When Tb3Fe5O12 garnet is calculated with PBE+U (remark: 4f moments left out), the net magnetic moment is 5.0 μB per formula unit.